Computed values

[hybrid DFT (HSE06)] Ir₂Ni₃Cu₃Al₈ in P4mm: density of electronic states g(E) within roughly 0.4 eV on either side of the Fermi level = 0.257 states/eV per atom
[DFT (r2SCAN)] ErCoIn₅ in P4/mmm: single-crystal elastic constant C11 = 138 GPa, single-crystal elastic constant C12 = 45.2 GPa, single-crystal elastic constant C13 = 51.1 GPa, single-crystal elastic constant C33 = 136 GPa, single-crystal elastic constant C44 = 35.0 GPa, single-crystal elastic constant C66 = 43.3 GPa
[r²SCAN+rVV10 shifted to the HSE06 gap] Tl₂GaBr₃ in Immm: calculated absorption threshold measured from the band-gap energy = 0.11 eV, direct absorption onset at α = 10 μm⁻¹ = 3.45 eV, linear absorption coefficient (direct transitions, 589 nm) = 0.00 per μm, maximum theoretical PV efficiency for a 0.5-micrometer-thick absorber (direct absorption only) = 12.9 %
[DFT (r2SCAN)] FeCo₅Ga₄ in P4/mmm: ε_1 at 633 nm = 4.9, ε″(633 nm) = 21
[DFT (r2SCAN)] GaAl(PO4)2 in C2: single-crystal elastic constant C44 = 48.1 GPa, single-crystal elastic constant C55 = 46.8 GPa, single-crystal elastic constant C66 = 21.5 GPa, single-crystal elastic constant C15 = 0.2 GPa, single-crystal elastic constant C25 = 1.2 GPa, single-crystal elastic constant C35 = -1.1 GPa
[DFT (r2SCAN)] LaMgSn₂ in P4/mmm: bare plasma frequency ω_pl = 6.14 eV, rms band velocity at the Fermi level = 8.63 ×10⁵ m/s, ρλ = 12.2 ×10⁻¹⁶ Ω m², lowest free-carrier plasma energy = 5.24 eV, max. plasma freq. = 6.54 eV, ρλ along the most favorable axis = 11.0 ×10⁻¹⁶ Ω m²
[hybrid DFT (HSE06)] hexagonal La2O3 in P-3m1, Si on La's site next to interstitial O (remark: the host may rearrange around Si_La–O_i(-3); shallow levels aren't counted): q_min (most negative stable charge) = -3 e
[DFT (r2SCAN)] La₂AuC₂ in C2/c: C 2p orbital occupancy per atom = 3.0, mean energy of the filled carbon 2p states measured from the Fermi level = -4.22 eV
[hybrid DFT (HSE06)] Al₃O₃(PO₄) in R3m: calculated lowest direct bandgap = 7.49 eV, calculated band gap with SOC = 7.41 eV
[r²SCAN+rVV10] YbIn(111) (Pm3̄m) on Mg₄Nb₂O₉(0001) (P3̄c1): shortest nearest-neighbour distance across the interface = 2.40 Å, interface dipole potential step ΔV = 0.93 eV
[DFT-PBEsol] Co₄CdIn₃ in P4/mmm, in the Co₄ZnIn₃ lattice: elastic stiffness constant C33 = 262.7 GPa, elastic stiffness constant C44 = 117.9 GPa, Poisson's ratio (Hill) = 0.321, aggregate compressional wave velocity V_P = 5.343 km s⁻¹, aggregate shear-wave velocity V_S = 2.744 km s⁻¹, Debye temperature derived from elastic moduli = 382.4 K
[hybrid DFT (HSE06)] amorphous O-Zn-Sn (20 at.% Zn and 20 at.% Sn, balance O), C in an interstitial position (Cᵢ), average over sites (remark: this method missed its lab check; a learned potential made the glass; only 2 of 6 sites gave a value): unrelaxed charge transition level from E_VBM, -1 → 0 in the -1 geometry = 0.83 eV, E_C − E_t, vertical transition -1 → 0 = 1.62 eV, unrelaxed charge transition level from E_VBM, -4 → -3 in the -4 geometry = 1.29 eV, E_C − E_t, vertical transition -4 → -3 = 1.17 eV